RaPbTeO$_6$ (#149)
functional: r2SCAN meta-GGA
electric field gradient V$_{zz}$ at O: 10.4 ×10²¹ V/m²
EFG asymmetry parameter η at the O site: 0.84
absolute value of eQV_zz/h at the oxygen nucleus: 6.41 MHz
highest ν$_{NQR}$(O): 1.74 MHz

Ba$_2$SrCaAg (#123)
functional: r2SCAN meta-GGA
Drude plasma energy ħΩ_p: 2.31 eV
Fermi-surface rms average of v$_F$: 3.77 ×10⁵ m/s
ρλ: 37.5 ×10⁻¹⁶ Ω m²
minimum unscreened plasma frequency: 2.12 eV
maximum plasma energy ħω_p: 2.40 eV
resistivity scaling figure of merit ρλ for the best axis: 35.7 ×10⁻¹⁶ Ω m²

InGaZnO4 (R3m), -3% biaxial strain in the (0001) plane
functional: r2SCAN meta-GGA
cell length a: 3.220 Å
lattice parameter c: 26.53 Å
D$_{calc}$: 6.567 g cm⁻³
mean nearest-neighbour (NN) spacing: 1.968 Å
minimum first-shell distance around Zn: 1.966 Å
maximum first-shell bond length around zinc: 1.970 Å
observed: InGaZnO4 (amorphous): density 5.9 g/cm³ (film, X-ray reflectivity)

YMnRu (Imma)
functional: r2SCAN meta-GGA
44 component of the elastic stiffness tensor in Voigt notation: 51.2 GPa
55 component of the elastic stiffness tensor in Voigt notation: 47.3 GPa
66 component of the elastic stiffness tensor in Voigt notation: 28.3 GPa